Computed values

KNiPaTe3 in P21/m
functional: r2SCAN+rVV10
electronic density of states at the Fermi level N(EF): 0.33 per eV per atom

Zr3Ir2PtAl3 in P-62m
functional: DFT (r2SCAN)
electronic density of states at the Fermi level N(EF): 0.41 per eV per atom

V3Cr2Fe in P4/mmm, No. 123
functional: DFT (r2SCAN)
electronic density of states at the Fermi level N(EF): 0.45 per eV per atom

Zr2Rh5GaB2 in P4/mbm, No. 127
functional: DFT (r2SCAN)
electronic density of states at the Fermi level N(EF): 0.36 per eV per atom

YRu3Si7 in R-3c
functional: DFT (r2SCAN)
electronic density of states at the Fermi level N(EF): 0.47 per eV per atom

Ag2Ga6Al in R3, No. 146
functional: DFT (r2SCAN)
electronic density of states at the Fermi level N(EF): 0.33 per eV per atom

Y4GeSb2Se in P2/m, No. 10
functional: r2SCAN+rVV10
electronic density of states at the Fermi level N(EF): 0.13 per eV per atom

Pd7Ag4Au in P-1, No. 2
functional: DFT (r2SCAN)
electronic density of states at the Fermi level N(EF): 0.65 per eV per atom

Sc3Pd2Al3 in P-62m, No. 189
functional: DFT (r2SCAN)
electronic density of states at the Fermi level N(EF): 0.60 per eV per atom

Zr3CoIr in C2/m, No. 12
functional: DFT (r2SCAN)
electronic density of states at the Fermi level N(EF): 0.86 per eV per atom

La5ZnSe4 in I4/mmm, No. 139
functional: r2SCAN+rVV10
electronic density of states at the Fermi level N(EF): 0.61 per eV per atom

PrBe13 in Fm-3c
functional: DFT (r2SCAN)
electronic density of states at the Fermi level N(EF): 0.19 per eV per atom

Ba2Mg in P4/mmm
functional: DFT (r2SCAN)
electronic density of states at the Fermi level N(EF): 0.96 per eV per atom

ordered BaIn0.5Ga1.5Sn2 in P-4m2, No. 115
functional: DFT (r2SCAN)
electronic density of states at the Fermi level N(EF): 0.34 per eV per atom

ZrNbNiP in P21/m, No. 11
functional: DFT (r2SCAN)
electronic density of states at the Fermi level N(EF): 0.78 per eV per atom

TiVFe4 in F-43m
functional: DFT (r2SCAN)
electronic density of states at the Fermi level N(EF): 1.18 per eV per atom

Sc3Cu4Si4 in Immm, No. 71
functional: DFT (r2SCAN)
electronic density of states at the Fermi level N(EF): 0.20 per eV per atom

Sc5RuIn2 in Pbam
functional: DFT (r2SCAN)
electronic density of states at the Fermi level N(EF): 0.66 per eV per atom

Ba5P2 in C2/c, No. 15
functional: r2SCAN+rVV10
electronic density of states at the Fermi level N(EF): 0.52 per eV per atom

Ca2Cu3Si in R-3m, No. 166
functional: DFT (r2SCAN)
electronic density of states at the Fermi level N(EF): 0.41 per eV per atom

CaLa12In3 in P4/mmm, No. 123
functional: DFT (r2SCAN)
electronic density of states at the Fermi level N(EF): 1.27 per eV per atom

Ba2BiAs2 in Cmmm, No. 65
functional: r2SCAN+rVV10
electronic density of states at the Fermi level N(EF): 0.35 per eV per atom

Ba2In7Ge in P-4m2, No. 115
functional: DFT (r2SCAN)
electronic density of states at the Fermi level N(EF): 0.26 per eV per atom

BaInN in C2/m, No. 12
functional: r2SCAN+rVV10
electronic density of states at the Fermi level N(EF): 0.26 per eV per atom

Li4Au2InAl in P-4m2
functional: DFT (r2SCAN)
electronic density of states at the Fermi level N(EF): 0.29 per eV per atom

Ba2LaIn2Bi4 in C2/m
functional: r2SCAN+rVV10
electronic density of states at the Fermi level N(EF): 0.38 per eV per atom

Sr4Rh in Cmmm, No. 65
functional: r2SCAN+rVV10
electronic density of states at the Fermi level N(EF): 0.62 per eV per atom

Ag2Zn in C2/c, No. 15
functional: DFT (r2SCAN)
electronic density of states at the Fermi level N(EF): 0.25 per eV per atom

IrGa2Sn in Cmcm, No. 63
functional: DFT (r2SCAN)
electronic density of states at the Fermi level N(EF): 0.29 per eV per atom

Y3Au2Al7 in R-3m, No. 166
functional: DFT (r2SCAN)
electronic density of states at the Fermi level N(EF): 0.35 per eV per atom

Ca2Pd4Zn3 in Cmce, No. 64
functional: DFT (r2SCAN)
electronic density of states at the Fermi level N(EF): 0.31 per eV per atom

CaNi12 in I4/mmm, No. 139
functional: DFT (r2SCAN)
electronic density of states at the Fermi level N(EF): 1.21 per eV per atom